DFT results

corundum-type Mg₄O₉Ta₂, magnesium diffusing interstitially, ion charge: 2, path: the easiest by HSE06 on a learned potential's paths -> activation barrier for hopping 2.11 eV
β-Ga₂O₃, platinum diffusing interstitially, +2 charge state by DFT-HSE06 (remark: this method missed its lab check) -> migration barrier along [0 1 0] 1.46 eV